DFT results

monoclinic NaO4V2 (space group C2/c, #15), start: r²SCAN+U | spin-polarised G₀W₀@r2SCAN+U (with PBEsol+U's spin-orbit coupling added) | CBM spin splitting (G0W0+SOC, r²SCAN+U starting point): 0.52 eV | lowest unoccupied d level relative to the conduction band minimum from G₀W₀ on top of r²SCAN+U including spin-orbit coupling: 0.00 eV
orthorhombic MgPt4ScSi2 (space group Amm2, #38) | r2SCAN | cell volume per atom: 16 A^3/atom
Cu(100)/Y2O3(110) stack | r2SCAN+rVV10 | shortest interfacial contact distance: 2.00 Å | interface dipole (ID): 2.29 eV
pyrochlore cadmium pyroniobate | r2SCAN | theoretical E_g: 2.6 eV
WMn4Al (space group F-43m) | r2SCAN | G-modulus: 98.4 GPa | modulus of elasticity in tension: 245 GPa | Poisson's coefficient ν: 0.25 | ρ_calc: 9.41 g/cm³ | bulk modulus −V(∂P/∂V): 162 GPa | elastic anisotropy index Aᵁ: 0.03
monoclinic Cl6CsCuZn2 (space group C2/c, #15) | r2SCAN+rVV10 shifted to the HSE06 gap | RI (long-wavelength limit): 1.67 | high-frequency dielectric constant: 2.79 | index of refraction at 589 nm: 1.69 | long-wavelength birefringence: 0.022 | Δn(589 nm): 0.023 | Abbe number V_d: 39
trigonal Ga4NP2Sb (space group P3m1, #156), (11-20) face, t_film = 3.8 Å | r2SCAN+D3(BJ)-ATM | surface energy per unit area: 0.3 J/m2
orthorhombic Co3GaMn2 (space group Cmmm, #65) | r2SCAN | elastic tensor component C44: 135 GPa | elastic tensor component C55: 151 GPa | elastic tensor component C66: 59.6 GPa
orthorhombic AuLa2Rh (space group Amm2, #38) | r2SCAN | ρ × λ (worst axis): 21.8 ×10⁻¹⁶ Ω m²
tetragonal GeO8Sn3 (space group P-4m2, #115), 2.5 GPa | rigid-ion Morse (force field) | wavenumber of the lowest-lying optical phonon at the Brillouin zone centre (negative if imaginary): 62.69 1/cm
rhombohedral Cr3Nb2Si (space group R-3m, #166) | r2SCAN | D(E_F): 0.47 per eV per atom
tetragonal AlInMgSe4 (space group I-4, #82), +1.5% (110) biaxial strain, out-of-plane dimension fixed | r2SCAN | energy relative to the unstrained structure: 3.071 meV/atom | ⟨σ_∥⟩ (tension positive): 1.162 GPa
rhombohedral Ag2CaLi2P2 (space group R-3m, #166), (10-11) face, t_film = 10.9 Å | PBEsol | theoretical E_g: 0.3 eV
NiW3B4 (space group Cm) | MGGAC | density of states within about 0.2 eV of the Fermi energy: 0.328 states/eV per atom
orthorhombic In3MgRhSc (space group Pmma, #51) | r2SCAN | unscreened free-electron (Drude) plasma energy: 3.38 eV | lowest principal unscreened plasma frequency: 2.88 eV | lowest plasmon excitation energy: 12.89 eV | plasmonic figure of merit −ε′/ε″ at 633 nm: 0.04 | total solar absorptance of an opaque surface: 41 % | luminous transmittance of a 10 nm thick film: 17 %
CoB2O3F(NO3) (space group R3) | r2SCAN+U+rVV10 | bulk modulus B_0: 50 GPa
monoclinic RaCo2(PO4)2·H2O (space group C2, #5) | HSE06 | theoretical E_g: 5.0 eV
monoclinic Ca2MgO6Sb (space group P21/c, #14) | r2SCAN | Ca-projected mean phonon frequency: 186 1/cm | Mg-projected mean phonon frequency: 293 1/cm | Sb-projected mean phonon frequency: 192 1/cm | O-projected mean phonon frequency: 386 1/cm
hexagonal InO2Y (space group P63/mmc, #194) | rev-vdW-DF2 | cell volume per atom: 17 A^3/atom
tetragonal Bi2O4Pd (space group P4/ncc, #130) | HSE06 | high-frequency dielectric constant: 5.68 | real part of the refractive index: 2.38 | Δn: 0.020 | below-gap reflectance: 0.167 | electronic polarizability volume: 16.2 Å³ per formula unit
ScGaAlN3 (space group P-3m1) | LDA | harmonic mean of the directional hole effective masses: 0.628 m_0
rhombohedral Ag2O6TeZr (space group R-3, #148) | r2SCAN | Te 5p orbital occupancy per atom: 1.2 | band center ε_5p − E_VBM of occupied Te states: -6.37 eV | O 2p orbital occupancy per atom: 5.0 | band center ε_2p − E_VBM of occupied O states: -3.22 eV
triclinic H4LiO14P4V (space group P-1, #2) | r2SCAN+U+rVV10 | ΔE_hull: 13 meV/atom | ρ_calc: 2.73 g/cm³
Pb2UCoO6 (space group Fm-3m) | OFR2 | magnetic moment: 0.1 μB per atom
Hf2WMn3 (space group R-3m) | r2SCAN (remark: metallic, and in good metals electrons carry most of the heat) | B/G: 1.95 | longitudinal acoustic velocity: 4.80 km/s | shear-wave speed c_s: 2.65 km/s | average elastic wave velocity v_m: 2.95 km/s | Debye characteristic temperature: 352 K | κ_ph,min: 0.90 W m⁻¹ K⁻¹
trigonal As2Ge2Se5 (space group P-3m1, #164) | r2SCAN+rVV10 | m_e*: 0.18 m_0
triclinic AgIr2O24Sr7Ti6 (space group P1, #1) | HSE06 | ρ_calc: 6.23 g/cm³ | energy relative to the most stable decomposition products: 31 meV/atom
rhombohedral LiO6TaY2 (space group R3, #146) | r2SCAN shifted to the HSE06 gap | RI (long-wavelength limit): 1.93 | high-frequency dielectric constant: 3.72 | index of refraction at 589 nm: 1.96 | long-wavelength birefringence: 0.043 | Δn(589 nm): 0.046 | Abbe number V_d: 42
orthorhombic CsI4Na3 (space group Cmmm, #65) | HSE06 | theoretical E_g: 4.3 eV
orthorhombic Au2Ga8Ni3 (space group Cmmm, #65) | r2SCAN | DOS(E_F) (with SOC): 0.33 per eV per atom
orthorhombic NbZn5Zr6 (space group Immm, #71) | r2SCAN | Im ε_inter at ħω = 3 eV: 19 | Im ε_inter at ħω = 5 eV: 7.7
monoclinic Sc2Y (space group C2/m, #12), (20-1) face, terminated by 2 Sc over Y | r2SCAN | surface relaxation Δz of the outer Sc atoms (relative to the slab center, outward positive): -0.24 Å